DFT results

At the SCAN level, Fe2AlSi [P4/mmm] shows an electronic density of states near the Fermi level (within about 0.2 eV) of 0.787 states/eV per atom and an average Fermi velocity of 2.912 10⁵ m/s.
According to DFT-LDA, Ti3MgC [Pm-3m] has an electronic density of states near the Fermi level (within about 0.2 eV) of 0.602 states/eV per atom, a shear modulus (VRH average) of 106.3 GPa, a modulus of elasticity (Hill average) of 257.5 GPa, a C11 of 321.3 GPa, a C12 of 62.17 GPa and a C44 of 93.15 GPa.
According to r²SCAN, Ta2Nb7 [C2/m, monoclinic] (+2% (100) biaxial strain) has an electronic density of states near the Fermi level (within about 0.2 eV) of 1.365 states/eV per atom and an avg. in-plane stress (+ = tension) of 1.798 GPa.
At the r2SCAN+SOC level, AgCuIn2 [Amm2, orthorhombic] shows an electronic density of states near the Fermi level (within about 0.2 eV) of 0.278 states/eV per atom.
According to HSEsol, TiIr5 [F-43m, cubic] has an electronic density of states near the Fermi level (within about 0.2 eV) of 0.821 states/eV per atom.
According to r2SCAN+D3(BJ), V3Pt5 [Amm2] has an electronic density of states near the Fermi level (within about 0.2 eV) of 0.944 states/eV per atom.
At the r²SCAN level, TaNi2Al [P4/mmm, tetragonal] shows an electronic density of states near the Fermi level (within about 0.2 eV) of 0.681 states/eV per atom.
At the MS1 level, VPd2Cu [P4/mmm] shows an electronic density of states near the Fermi level (within about 0.2 eV) of 0.794 states/eV per atom and an average Fermi velocity of 3.598 10⁵ m/s.
According to GGA-PBEsol, AuCu2Sn4 [R-3m] has an electronic density of states near the Fermi level (within about 0.2 eV) of 0.395 states/eV per atom.
According to GGA-PBEsol, Hf6TlGaN [F-43m] has an electronic density of states near the Fermi level (within about 0.2 eV) of 0.873 states/eV per atom.
At the HSE06+D3(BJ) level, Bi2Se5 [C2/m] shows an electronic density of states near the Fermi level (within about 0.2 eV) of 0.033 states/eV per atom.
At the r²SCAN level, FeSi [P6/mmm, hexagonal] shows an electronic density of states near the Fermi level (within about 0.2 eV) of 0.527 states/eV per atom and a highest spin magnetic moment among all atomic sites of 1.547 μ_B.
At the r²SCAN level, the (11-20) facet of Sr3Ni3Ga4 [R3m, rhombohedral] (5.1 Å thin film) shows an electronic density of states near the Fermi level (within about 0.2 eV) of 0.879 states/eV per atom.
According to r²SCAN, YCuIn5 [P4/mmm, tetragonal] has an electronic density of states near the Fermi level (within about 0.2 eV) of 0.377 states/eV per atom.
At the r²SCAN level, a (110) film of La5ScZn4 (about 8 Å thick) shows an electronic density of states near the Fermi level (within about 0.2 eV) of 1.049 states/eV per atom.
At the HSE12s level, Mg2Sc6O [Fm-3m, cubic] (-3% (110) biaxial strain) shows an electronic density of states near the Fermi level (within about 0.2 eV) of 0.738 states/eV per atom, a strain energy of 19.18 meV per atom and an avg. in-plane stress (+ = tension) of -5.109 GPa.
According to HISS+SOC, AgCuAl6 [P4/mmm, tetragonal] has an electronic density of states near the Fermi level (within about 0.2 eV) of 0.296 states/eV per atom.
At the AM05 level, CaIn3Zn [I4mm, tetragonal] shows an electronic density of states near the Fermi level (within about 0.2 eV) of 0.227 states/eV per atom.
According to r²SCAN, the (110) facet of MgNb2Ir3 [P4/mmm, tetragonal] (4.1 Å thin film) (remark: doubtful) has an electronic density of states near the Fermi level (within about 0.2 eV) of 0.682 states/eV per atom.
According to r²SCAN, YPtAu4 [F-43m, cubic] has an electronic density of states near the Fermi level (within about 0.2 eV) of 0.536 states/eV per atom.
At the r²SCAN level, W2RuNi [I4/mmm, tetragonal] shows an electronic density of states near the Fermi level (within about 0.2 eV) of 0.441 states/eV per atom, an average Fermi velocity of 6.679 10⁵ m/s, a Drude plasma energy ħω_p averaged over directions of 6.378 eV, an ab-plane unscreened plasma frequency of 6.689 eV, a Drude plasma frequency for light polarized along c of 5.705 eV and a ρ_0λ averaged over transport directions of 8.959 10⁻¹⁶ Ω m².
According to AM05, RuCo4Al5 [P4/mmm, tetragonal] has an electronic density of states near the Fermi level (within about 0.2 eV) of 0.384 states/eV per atom.
According to optB86b-vdW, MgLaAgIn [F-43m] has an electronic density of states near the Fermi level (within about 0.2 eV) of 0.462 states/eV per atom and an average Fermi velocity of 6.133 10⁵ m/s.
At the r²SCAN level, the (101) facet of Ru2PtAl3 [P4/mmm, tetragonal] (8.6 Å thin film) shows an electronic density of states near the Fermi level (within about 0.2 eV) of 0.522 states/eV per atom.
According to AM05, Zr2TaSiC4 [P3m1, trigonal] (+3% (11-20) biaxial strain) has an electronic density of states near the Fermi level (within about 0.2 eV) of 0.410 states/eV per atom.
At the HSE level, LaPt3 [Pm-3m, cubic] shows an electronic density of states near the Fermi level (within about 0.2 eV) of 0.490 states/eV per atom.
At the optB88-vdW level, IrNi7 [Fm-3m, cubic] shows an electronic density of states near the Fermi level (within about 0.2 eV) of 1.857 states/eV per atom, a degree of spin polarisation around E_F of -46.94 % and a highest spin magnetic moment among all atomic sites of 0.762 μ_B.
According to HSE, the (001) facet of TiNb4C4 [I4/m, tetragonal] (8.9 Å thin film) (remark: doubtful) has an electronic density of states near the Fermi level (within about 0.2 eV) of 0.247 states/eV per atom.
According to HSE, Mo2CoB2 [Immm, orthorhombic] has an electronic density of states near the Fermi level (within about 0.2 eV) of 0.413 states/eV per atom.
According to HSE, the (111) facet of Ti3Te [Pm-3m, cubic] (9.4 Å thin film) has an electronic density of states near the Fermi level (within about 0.2 eV) of 0.755 states/eV per atom.
According to optB88-vdW, Hf2SiGe [Amm2] (on the lattice of Ti2SiGe) has an electronic density of states near the Fermi level (within about 0.2 eV) of 0.218 states/eV per atom.
At the WC level, TiTaNbIr [F-43m, cubic] (-1.5% biaxial (001) strain at constant perpendicular cell length) shows an electronic density of states near the Fermi level (within about 0.2 eV) of 0.706 states/eV per atom, an average Fermi velocity of 3.818 10⁵ m/s, a strain energy of 11.87 meV per atom and an avg. in-plane stress (+ = tension) of -8.380 GPa.